DFT-PBEsol gives CoNiCuAl$_3$ [Amm2, #38] a conventional cell volume of 143.2 Å³, a number of atoms in the cell of 12 and a volume per atom of 11.93 Å³.

r²SCAN+D3(BJ)-ATM gives WPd2Ag [P4/mmm] a volume of the conventional unit cell (4 atoms) of 61.60 Å³ and a volume per atom of 15.40 Å³.

DFT-PBE gives Hg3PO4Cl [P213] a volume of the unit cell of 572.3 Å³, a number of atoms in the cell of 36 and a volume per atom of 15.90 Å³.

r²SCAN+U gives rhombohedral BiFeO$_3$ a unit cell volume (hexagonal axes, 30 atoms) of 375.6 Å³.

rev-vdW-DF2 predicts that Sn$_2$Zn$_2$SeTe$_3$ [P3m1, #156] has a unit cell volume of 282.7 Å³ and a number of formula units Z of 1.

DFT-r2SCAN predicts that AlGe2TaO6 [R3] has a unit cell volume (hexagonal axes, 30 atoms) of 437.1 Å³ and a volume per atom of 14.57 Å³.

PET-OMat-S (machine-learned potential) gives IrCo4 [C2/m] a volume of the unit cell of 117.2 Å³ and a number of atoms in the cell of 10.

DFT-r2SCAN gives SrRhPdAl$_5$ [Imm2, #44] a volume of the conventional unit cell (Z = 2) of 300.8 Å³.

PET-OMat-S (machine-learned potential) gives HfCo$_3$Zn$_2$ [P4/mmm, #123] a unit cell volume (6 atoms) of 78.94 Å³.

DFT (LDA) gives AgHg2GaS4 [I-42m] a conventional cell volume (16 atoms) of 360.8 Å³ and a volume per atom of 22.55 Å³.

BEEF-vdW predicts that ZrGa$_2$ [I4$_1$/amd, #141] has a unit cell volume (Z = 8) of 437.3 Å³.

r²SCAN+rVV10 predicts that Ga$_5$BiP$_4$ [Pm, #6] has a cell volume (80 atoms) of 1751 Å³.

PET-OMat-S+D3(BJ) (machine-learned potential) gives GeSiP$_2$ [Cm, #8] a volume of the conventional unit cell (24 atoms) of 468.4 Å³.

r²SCAN+rVV10 gives FeSbSe [P21/c] a cell volume V of 213.2 Å³ and a number of formula units Z of 4.

PET-OMat-S (machine-learned potential) predicts that Ag2Ga4As2SeS3 [C2] has a cell volume V (24 atoms) of 561.6 Å³.

TM gives Na$_2$ScSbS$_4$ [P2/m, #10] a volume of the unit cell (8 atoms) of 167.6 Å³ and a volume per atom of 20.95 Å³.